Calculated properties

Task: estimate the r2SCAN result for LiMgBN2 (I-4m2).
Answer: a 3.770 Å, c 8.858 Å, ρ 1.848 g/cm3, mean NN distance 1.634 Å and average nearest-neighbor distance around Li (CN = 4) 2.080 Å
Experimentally, LiMgBN2 (tetragonal) has a density of 1.81 g/cm³ (X-ray density).